Q: What does r2SCAN give for KAsOF4 (space group P2_1/c)?
A: The B/G ratio is 1.69, the longitudinal sound velocity is 3.10 km/s, the S-wave velocity VS is 1.78 km/s, the Debye sound velocity vD is 1.98 km/s, the θ_Debye is 243 K and the lower limit of lattice thermal conductivity is 0.63 W/m·K.